DFT results

cubic Cu₆GaO₈ (Fm-3m, No. 225) by r2SCAN meta-GGA → R(450 nm) 26 %, R(550 nm) 21 %, R(633 nm) 17 %, R(650 nm) 19 %
DyNiGe2 (Immm) by r2SCAN meta-GGA → R(450 nm) 45 %, R(550 nm) 50 %, R(633 nm) 50 %, R(650 nm) 50 %
rhombohedral YSc₂Cu₂Ga₂ (R-3m, No. 166) by r2SCAN meta-GGA → R(450 nm) 41 %, R(550 nm) 52 %, R(633 nm) 51 %, R(650 nm) 52 %
cubic VFe₄Au (F-43m, No. 216) by r2SCAN meta-GGA → R(450 nm) 58 %, R(550 nm) 59 %, R(633 nm) 55 %, R(650 nm) 56 %
B2 europium telluride by r²SCAN+rVV10 → R(450 nm) 28 %, R(550 nm) 30 %, R(633 nm) 27 %, R(650 nm) 27 %
cubic YScNi₂ (Fm-3m, No. 225) by r2SCAN meta-GGA → R(450 nm) 39 %, R(550 nm) 40 %, R(633 nm) 42 %, R(650 nm) 44 %
orthorhombic HfZr₂NiAg₂Al₃ (Amm2, No. 38) by r2SCAN meta-GGA → R(450 nm) 46 %, R(550 nm) 51 %, R(633 nm) 53 %, R(650 nm) 54 %
SrTi3Bi4 (Fmmm) by r²SCAN+rVV10 → R(450 nm) 44 %, R(550 nm) 47 %, R(633 nm) 55 %, R(650 nm) 56 %
monoclinic Ba₃Zn₂Bi₂Sb₂ (C2/m, No. 12) by r²SCAN+rVV10 → R(450 nm) 44 %, R(550 nm) 45 %, R(633 nm) 43 %, R(650 nm) 43 %
trigonal Ba₂NiC₂ (P-3m1, No. 164) by r2SCAN meta-GGA → R(450 nm) 37 %, R(550 nm) 36 %, R(633 nm) 34 %, R(650 nm) 33 %
orthorhombic Y₅Ge₂Bi₂ (Cmce, No. 64) by r²SCAN+rVV10 → R(450 nm) 38 %, R(550 nm) 43 %, R(633 nm) 45 %, R(650 nm) 45 %
trigonal CuAsSe (P-3m1, No. 164) by r2SCAN meta-GGA → R(450 nm) 31 %, R(550 nm) 31 %, R(633 nm) 38 %, R(650 nm) 39 %
hexagonal La₃Mg₃PdIn₂ (P-62m, No. 189) by r2SCAN meta-GGA → R(450 nm) 54 %, R(550 nm) 58 %, R(633 nm) 59 %, R(650 nm) 57 %
monoclinic RhIr₂Cu (C2/m, No. 12) by r2SCAN meta-GGA → R(450 nm) 71 %, R(550 nm) 75 %, R(633 nm) 77 %, R(650 nm) 77 %
hexagonal TaAl₅ (P6₃22, No. 182) by r2SCAN meta-GGA → R(450 nm) 58 %, R(550 nm) 56 %, R(633 nm) 56 %, R(650 nm) 57 %
SrAgBi (P63/mmc) by r²SCAN+rVV10 → R(450 nm) 55 %, R(550 nm) 58 %, R(633 nm) 48 %, R(650 nm) 46 %
Y2Ni3PdSi4 (P-4m2) by r2SCAN meta-GGA → R(450 nm) 44 %, R(550 nm) 46 %, R(633 nm) 50 %, R(650 nm) 51 %
La2Au2Ga3 (C2/m) by r2SCAN meta-GGA → R(450 nm) 53 %, R(550 nm) 60 %, R(633 nm) 58 %, R(650 nm) 58 %
trigonal CaYPd₂Ga₂ (P-3m1, No. 164) by r2SCAN meta-GGA → R(450 nm) 46 %, R(550 nm) 60 %, R(633 nm) 65 %, R(650 nm) 66 %
Hf2PbC (P63/mmc) by r2SCAN meta-GGA → R(450 nm) 50 %, R(550 nm) 48 %, R(633 nm) 48 %, R(650 nm) 48 %
tetragonal Sc₂SiSe (P4/mmm, No. 123) by r2SCAN meta-GGA → R(450 nm) 40 %, R(550 nm) 40 %, R(633 nm) 40 %, R(650 nm) 39 %
cubic Sr₄CaNb₃O₁₂ (Im-3m, No. 229) by r2SCAN meta-GGA → R(450 nm) 13 %, R(550 nm) 11 %, R(633 nm) 8 %, R(650 nm) 8 %
rhombohedral VW₈Mo₄ (R-3m, No. 166) by r2SCAN meta-GGA → R(450 nm) 54 %, R(550 nm) 56 %, R(633 nm) 58 %, R(650 nm) 59 %
cubic TbGa₃ (Pm-3m, No. 221) by r2SCAN meta-GGA → R(450 nm) 72 %, R(550 nm) 71 %, R(633 nm) 69 %, R(650 nm) 69 %